Computed values

| compound | symmetry | theory | remark | result |
|---|---|---|---|---|
| anti-CdI2-type Ag$_{2}$F | - | SevenNet-l3i5 (machine-learned potential) | - | volume of the unit cell 46.93 Å³; number of formula units Z 1 |
| Al2WO6 | P-31m | PET-OMat-S+D3(BJ) (machine-learned potential) | - | cell volume 85.72 Å³; number of formula units Z 1 |
| orthorhombic perovskite EuHfO$_{3}$ | - | PBE | - | volume of the unit cell (Z = 4) 275.6 Å³ |
| FeNi$_{5}$Al | P4/mmm | r2SCAN | not the ground state; doubtful | volume of the conventional unit cell (7 atoms) 83.41 Å³ |